Computed values

Compound & Symmetry & Case & Method & Result \\
\hline
karrooite (MgTi2O5) & Cmcm & at 300 K & r²SCAN & third-order anharmonic force in classically sampled thermal configurations as a percent of the harmonic force 14; four-phonon scattering as a percentage of all scattering of heat-carrying phonons 8; Wigner coherence term as a percentage of total κ$_L$ 7 \\
FeTa2O6 & P42/mnm & at 600 K & r2SCAN+U & third-order anharmonic force in classically sampled thermal configurations as a percent of the harmonic force 21; four-phonon scattering as a percentage of all scattering of heat-carrying phonons 18; Wigner coherence term as a percentage of total κ$_L$ 25 \\
WMoTe4 & P-6m2 & at 600 K & r2SCAN+rVV10 & third-order anharmonic force in classically sampled thermal configurations as a percent of the harmonic force 19; four-phonon scattering as a percentage of all scattering of heat-carrying phonons 7; Wigner coherence term as a percentage of total κ$_L$ 0.00 \\
PtSi$_3$P$_2$ & P1 & temp. 600 K & r²SCAN & third-order anharmonic force in classically sampled thermal configurations as a percent of the harmonic force 19; four-phonon scattering as a percentage of all scattering of heat-carrying phonons 5; Wigner coherence term as a percentage of total κ$_L$ 1 \\
K2Na2CeO4 & C2/m & at 600 K & r²SCAN & third-order anharmonic force in classically sampled thermal configurations as a percent of the harmonic force 27; four-phonon scattering as a percentage of all scattering of heat-carrying phonons 11; Wigner coherence term as a percentage of total κ$_L$ 18 \\
monoclinic arsenic selenide & P2$_1$/c & temp. 600 K & r2SCAN+rVV10 & third-order anharmonic force in classically sampled thermal configurations as a percent of the harmonic force 24; four-phonon scattering as a percentage of all scattering of heat-carrying phonons 16; Wigner coherence term as a percentage of total κ$_L$ 13 \\
SbB$_3$O$_6$ & C2 & temp. 600 K & r²SCAN & third-order anharmonic force in classically sampled thermal configurations as a percent of the harmonic force 17 \\
6H-TlNiF$_3$ & - & temp. 300 K & r2SCAN+U & third-order anharmonic force in classically sampled thermal configurations as a percent of the harmonic force 21; four-phonon scattering as a percentage of all scattering of heat-carrying phonons 16; Wigner coherence term as a percentage of total κ$_L$ 28 \\
Cs$_3$Er$_2$Br$_9$ & R$\bar{3}$c & temp. 300 K & r2SCAN+rVV10 & third-order anharmonic force in classically sampled thermal configurations as a percent of the harmonic force 24; four-phonon scattering as a percentage of all scattering of heat-carrying phonons 19; Wigner coherence term as a percentage of total κ$_L$ 34 \\
BiInIrO$_6$ & P$\bar{3}$1c & temp. 600 K & r²SCAN & third-order anharmonic force in classically sampled thermal configurations as a percent of the harmonic force 23; four-phonon scattering as a percentage of all scattering of heat-carrying phonons 22; Wigner coherence term as a percentage of total κ$_L$ 46 \\
AsP & R-3m & at 300 K & r2SCAN+rVV10 & third-order anharmonic force in classically sampled thermal configurations as a percent of the harmonic force 17; four-phonon scattering as a percentage of all scattering of heat-carrying phonons 17; Wigner coherence term as a percentage of total κ$_L$ 0.00 \\
BiNiO$_3$ (bismuth nickelate) & R3 & temp. 300 K & r2SCAN+U & third-order anharmonic force in classically sampled thermal configurations as a percent of the harmonic force 17; four-phonon scattering as a percentage of all scattering of heat-carrying phonons 4; Wigner coherence term as a percentage of total κ$_L$ 6 \\
Li2Cu3(SeO3)2(SeO4)2 & C2/c & at 600 K & r²SCAN & third-order anharmonic force in classically sampled thermal configurations as a percent of the harmonic force 24; four-phonon scattering as a percentage of all scattering of heat-carrying phonons 19; Wigner coherence term as a percentage of total κ$_L$ 41 \\
mawbyite (PbFe$_2$(AsO$_4$)$_2$(OH)$_2$) & - & temp. 300 K & r2SCAN+U & third-order anharmonic force in classically sampled thermal configurations as a percent of the harmonic force 17 \\
GdRuO$_4$ & C2/c & temp. 600 K & r²SCAN & third-order anharmonic force in classically sampled thermal configurations as a percent of the harmonic force 22; four-phonon scattering as a percentage of all scattering of heat-carrying phonons 8; Wigner coherence term as a percentage of total κ$_L$ 10 \\
Ca$_2$Ag$_3$TaO$_6$ & C2/m & temp. 300 K & r²SCAN & third-order anharmonic force in classically sampled thermal configurations as a percent of the harmonic force 19; four-phonon scattering as a percentage of all scattering of heat-carrying phonons 19; Wigner coherence term as a percentage of total κ$_L$ 4 \\
Cu$_3$MnSe$_2$S$_2$ & C2 & temp. 300 K & r²SCAN & third-order anharmonic force in classically sampled thermal configurations as a percent of the harmonic force 29; four-phonon scattering as a percentage of all scattering of heat-carrying phonons 25; Wigner coherence term as a percentage of total κ$_L$ 3 \\
LaMn$_2$SiN & Cmcm & temp. 300 K & r²SCAN & third-order anharmonic force in classically sampled thermal configurations as a percent of the harmonic force 16; four-phonon scattering as a percentage of all scattering of heat-carrying phonons 3; Wigner coherence term as a percentage of total κ$_L$ 1 \\
NiAlCr$_4$S$_8$ & F$\bar{4}$3m & temp. 600 K & r²SCAN & third-order anharmonic force in classically sampled thermal configurations as a percent of the harmonic force 24; four-phonon scattering as a percentage of all scattering of heat-carrying phonons 12; Wigner coherence term as a percentage of total κ$_L$ 4 \\
NiPS$_3$ (nickel phosphorus trisulfide) & R$\bar{3}$ & temp. 300 K & r2SCAN+rVV10 & third-order anharmonic force in classically sampled thermal configurations as a percent of the harmonic force 16; four-phonon scattering as a percentage of all scattering of heat-carrying phonons 5; Wigner coherence term as a percentage of total κ$_L$ 2 \\
YMn2O5 & No. 55 & at a temperature of 600 K & r2SCAN+U & third-order anharmonic force in classically sampled thermal configurations as a percent of the harmonic force 19; four-phonon scattering as a percentage of all scattering of heat-carrying phonons 6; Wigner coherence term as a percentage of total κ$_L$ 12 \\
In$_2$TeO$_6$ (indium tellurate) & P321 & temp. 300 K & r²SCAN & third-order anharmonic force in classically sampled thermal configurations as a percent of the harmonic force 13; four-phonon scattering as a percentage of all scattering of heat-carrying phonons 3; Wigner coherence term as a percentage of total κ$_L$ 5 \\
Zn$_2$GaSbO$_6$ & R3 & temp. 300 K & r²SCAN & third-order anharmonic force in classically sampled thermal configurations as a percent of the harmonic force 15; four-phonon scattering as a percentage of all scattering of heat-carrying phonons 12; Wigner coherence term as a percentage of total κ$_L$ 7 \\
A15 V$_3$Au & Pm$\bar{3}$n & temp. 600 K & r²SCAN & third-order anharmonic force in classically sampled thermal configurations as a percent of the harmonic force 19; four-phonon scattering as a percentage of all scattering of heat-carrying phonons 7; Wigner coherence term as a percentage of total κ$_L$ 3 \\
CaCuF$_4$ & I4/mcm & temp. 300 K & r²SCAN & third-order anharmonic force in classically sampled thermal configurations as a percent of the harmonic force 20; four-phonon scattering as a percentage of all scattering of heat-carrying phonons 10; Wigner coherence term as a percentage of total κ$_L$ 9 \\